## hexagonal BN(0001)/SrGeTeO₆(112̄2), coincidence cell 2
r2SCAN+rVV10 results
work of interfacial separation: 0.269 J/m^2
d_min (film–substrate): 2.47 Å
interfacial dipole energy: -0.243 eV

## RuRe₂B₆(310) surface (space group Cmcm)
r2SCAN results
work function φ: 4.86 eV

## HfGe4Bi5 (space group P-3m1)
r2SCAN+rVV10 results
mass per unit volume: 8.96 g/cm^3
energy relative to the most stable decomposition products: 231 meV atom⁻¹
atomisation energy per atom: 3.49 eV atom⁻¹
total DOS at the Fermi energy: 0.26 per eV per atom

## Ga₂TiSc₂Li₂H₄ (space group I4/mmm)
r2SCAN results
E_form: -0.53 eV atom⁻¹

## hexagonal lanthanum oxide
HSE06+D3 results
isotropic shear modulus: 49.7 GPa
Young's modulus (isotropic average): 132 GPa
Poisson's ratio of a randomly oriented polycrystal: 0.331
elastic modulus C11: 232 GPa
elastic modulus C12: 137 GPa
elastic modulus C13: 91.5 GPa

## CdHgBaBr₆ (space group P312)
HSE06 results
calculated minimum direct band gap: 3.49 eV
calculated E_gap with SO coupling: 3.24 eV
calculated minimum direct band gap with spin-orbit coupling: 3.39 eV

## BaScBi (space group I4/mmm)
r2SCAN+rVV10 results
Sc spin moment magnitude (with SOC): 0.53 μ_B
net spin magnetic moment including spin–orbit interaction: 0.95 μB per formula unit

## Ga₄ZnPd₃Sr₂ (space group P4̄m2)
r2SCAN results
dip position in the reflection spectrum: 620 nm
reflectance at the dip minimum: 66 %

## potassium hexafluoromanganate(IV) (K₂MnF₆) (space group P6₃mc)
r2SCAN+U results
E_above_hull: 0.0 meV atom⁻¹
mass per unit volume: 3.18 g/cm^3
lab value: density = 2.93 g/cm³ (hexagonal, pycnometry)

## PuUSr₂O₆ (space group P2₁/c)
r2SCAN+U results
valence-band effective DOS at 300 K: 5.7e+20 cm^-3
E(VB) − E(VB−1) in the spin channel of the valence-band maximum: 0.00 eV

## a-SiGeAlOx (Si:Ge:Al = 59:24:17)
r2SCAN+rVV10 results
remark: a learned potential made the glass; this method failed its lab check; its conductivities tend to be low
κ_AF(600 K): 0.911 W/m-K

## monopotassium phosphoramidate (KPO₃NH₃) (space group P2₁/c), absolute temperature 300 K
r2SCAN results
force from third-order IFCs as % of that from second-order IFCs at classical thermal displacements: 16

## BiP3O9 (space group P21/c), holes
r2SCAN + spin-orbit coupling results
300 K Seebeck coefficient when doped to 1e+18 carriers per cubic centimeter: 609 uV/K
300 K Seebeck coefficient when doped to 1e+19 carriers per cubic centimeter: 411 uV/K
300 K Seebeck coefficient when doped to 1e+20 carriers per cubic centimeter: 219 uV/K
300 K Seebeck coefficient when doped to 1e+21 carriers per cubic centimeter: 67 uV/K

## ZrGeTe₄ (space group Cmc2₁), small hole polaron
r2SCAN+rVV10 results
remark: no self-trapped carrier was found
self-trapping energy: 0.00 eV

## Ti₄C₃ (space group C2/m)
r2SCAN results
mass per unit volume: 4.681 g/cm^3
⟨d_NN⟩: 2.099 Å
unit cell dimension a: 11.19 Å
length of lattice vector b: 3.093 Å
c-axis lattice parameter: 5.251 Å
lattice angle β of the conventional cell: 117.3 deg

## strontium hydroxide (Sr(OH)₂) (space group Pnma)
SCAN results
atomic volume: 11.4 Å^3/atom

## MnTl₂GeTe₄ (space group I4̄2m), absolute temperature 300 K
r2SCAN+rVV10 results
lattice thermal conductivity along the a axis: 0.24 W/m-K
κ_L along b: 0.24 W/m-K
lattice thermal conductivity along the c axis: 0.63 W/m-K

## C₁₀H₁₂N₄O₄ (space group P2₁)
r2SCAN+rVV10 results
mean atoms-in-molecules (AIM) charge on C: 0.75 e
mean atoms-in-molecules (AIM) charge on H: 0.20 e
mean atoms-in-molecules (AIM) charge on O: -1.18 e
mean atoms-in-molecules (AIM) charge on N: -1.31 e

## ScLi₂IO₆ (space group R3)
r2SCAN with HSE06 band edges results
remark: only lower bounds
Fermi-level limit for hole doping measured upward from the top of the valence band: 1.77 eV
n-type pinning energy below the conduction band minimum: 1.58 eV

## Sn₂CsBr₅ (space group I4/mcm), electrons in the conduction band
r2SCAN + spin-orbit coupling results
(S²σ/τ)_max at T = 300 K: 9.4 ×10¹⁰ W/(m K² s)
(S²σ/τ)_max at T = 600 K: 21 ×10¹⁰ W/(m K² s)
(S²σ/τ)_max at T = 900 K: 34 ×10¹⁰ W/(m K² s)

## LaCu2AlSi (space group P4/nmm)
r2SCAN results
single-crystal elastic constant C11: 195 GPa
single-crystal elastic constant C12: 41.7 GPa
single-crystal elastic constant C13: 74.9 GPa
single-crystal elastic constant C33: 148 GPa
single-crystal elastic constant C44: 78.7 GPa
single-crystal elastic constant C66: 57.1 GPa

## FeMgAc₂O₆ (space group C2/m)
r2SCAN+U results
E_form: -2.99 eV atom⁻¹

## AgPd₂Sr₂(100) surface (space group P4/mbm), film thickness 11.1 Å
TM results
work function φ: 2.44 eV

## InZnAgF₆ (space group P3̄1c)
r2SCAN results
specific heat at constant volume at 298 K: 0.489 J/g·K

## Zn₄Au₃CuLa₂ (space group P4̄m2)
r2SCAN results
Au–Zn nearest-neighbor distance: 2.52 Å
Cu–Zn nearest-neighbor distance: 2.52 Å
La–Au nearest-neighbor distance: 3.35 Å

## CaLa2Rh4Sb3 (space group P-4m2), 121Sb Mössbauer spectrum
r2SCAN results
⟨δ⟩ relative to InSb: 2.18 mm/s

## PtIrNb₆ (space group Pm3̄)
r2SCAN results
electron occupation of the 4d subshell per niobium atom: 4.2
centroid of the occupied Nb 4d PDOS (E_F = 0): -2.43 eV
electron occupation of the 5d subshell per iridium atom: 7.7
centroid of the occupied Ir 5d PDOS (E_F = 0): -3.61 eV
electron occupation of the 5d subshell per platinum atom: 8.7
centroid of the occupied Pt 5d PDOS (E_F = 0): -4.46 eV

## Al₂InNAs₂ (space group I4̄m2)
SCAN+rVV10 results
E_form: -0.47 eV atom⁻¹

## SnHgLa₄Ag₂ (space group Pmmm), Cd-for-Ag substitution (CdAg) (site 2 of 2), 12.5% Cd-doped
r2SCAN results
electronic DOS in a window of about ±0.4 eV centered on the Fermi energy: 0.907 states/eV per atom

## magnesium orthosilicate (Mg₂SiO₄) (space group I4̄)
r2SCAN results
E_form: -2.92 eV atom⁻¹
lab value: Mg2SiO4 (Pnma): formation enthalpy = -2174 kJ/mol (298 K)

## La2SbN (space group Pnma)
r2SCAN+rVV10 results
E_above_hull: 53 meV atom⁻¹
atomisation energy per atom: 5.57 eV atom⁻¹
mass per unit volume: 6.26 g/cm^3
ΔE_f with SOC: -1.558 eV atom⁻¹

## Cr₂MgGe₄O₁₂ (space group C2)
r2SCAN+U results
single-crystal elastic constant C11: 183 GPa
single-crystal elastic constant C12: 109 GPa
single-crystal elastic constant C13: 119 GPa
single-crystal elastic constant C22: 186 GPa
single-crystal elastic constant C23: 54.7 GPa
single-crystal elastic constant C33: 173 GPa